Computed values

| crystal | space group | system | functional | surface formation energy [J m-2] |
|---|---|---|---|---|
| Ta7WSi16 | I4/mmm | (103) surface | r2SCAN | 2.13 |
| trigonal Au<sub>4</sub>N<sub>2</sub>Ti<sub>3</sub>(0001) | P-3m1, no. 164 | - | PBEsol | 0.98 |